We ran r²SCAN+U on Ba3Ce2O6 (space group C2/m) and found that its b-axis hole effective mass is 7.6 mₑ, its c-axis hole effective mass is 8.2 mₑ and its hole effective mass perpendicular to the bc plane is 35 mₑ.
We ran r²SCAN+rVV10 on Na4AgAt5 (space group No. 166) and found that its m_h (∥ ab) is 1.3 mₑ.
We ran r2SCAN meta-GGA on SrCa4(PO4)3F (space group No. 173) and found that its m_h (∥ ab) is 18 mₑ and its c-axis hole effective mass is 6.7 mₑ.
When Mg2VNi3Sb3 (space group No. 9) is calculated with r2SCAN meta-GGA, the m_h* at 3° from [101] is 0.45 mₑ, the b-axis hole effective mass is 0.81 mₑ and the m_h* at 3° from [10−1] is 2.7 mₑ.
We ran r2SCAN meta-GGA on BaNd2FeS5 (space group No. 140) and found that its m_h (∥ ab) is 4.5 mₑ and its c-axis hole effective mass is 2.8 mₑ.
We ran r2SCAN meta-GGA on Rb2Sr2WO6 (space group No. 12) and found that its b-axis hole effective mass is 3.3 mₑ, its hole mass 9° off the a-axis is 4.3 mₑ and its effective mass of holes at 9° to the ab-plane normal is 12 mₑ.
We ran r2SCAN meta-GGA on SrGa2P2 (space group No. 166) and found that its m_h (∥ ab) is 0.35 mₑ and its c-axis hole effective mass is 0.080 mₑ.
We ran r2SCAN meta-GGA on Tl2PbZnF6 (space group No. 148) and found that its m_h (∥ ab) is 1.1 mₑ and its c-axis hole effective mass is 1.5 mₑ.
We ran r²SCAN+rVV10 on Bi2O2IBr (space group No. 99) and found that its m_h (∥ ab) is 0.54 mₑ.
When MgHgSnS4 (space group No. 74) is calculated with r2SCAN meta-GGA, the a-axis hole effective mass is 0.55 mₑ, the c-axis hole effective mass is 0.87 mₑ and the b-axis hole effective mass is 1.8 mₑ.
We ran r²SCAN+rVV10 on C13H32Br2N2O2 (space group No. 1) and found that its hole mass m_h at 9° off the b-axis is 8.2 mₑ.
We ran r²SCAN+rVV10 on C11H12Cl2N6O (space group No. 2) and found that its m_h* at 11° from [1−10] is 6.2 mₑ, its effective mass of holes at 11° to the ab-plane normal is 23 mₑ and its m_h* at 11° from [110] is 50 mₑ.
We ran r²SCAN+U on In2UBr2Cl4 (space group No. 12) and found that its effective mass of holes at 17° to the ab-plane normal is 2.9 mₑ, its b-axis hole effective mass is 7.8 mₑ and its hole mass 17° off the a-axis is 11 mₑ.
We ran r2SCAN meta-GGA on MnAlCm3S7 (space group No. 173) and found that its m_h (∥ ab) is 7.5 mₑ and its c-axis hole effective mass is 3.2 mₑ.
When CaSc2ZrO6 (space group No. 146) is calculated with r2SCAN meta-GGA, the m_h (∥ ab) is 3.4 mₑ and the c-axis hole effective mass is 5.0 mₑ.
When Ho2O2Se (space group No. 164) is calculated with r2SCAN meta-GGA, the m_h (∥ ab) is 0.52 mₑ and the c-axis hole effective mass is 4.4 mₑ.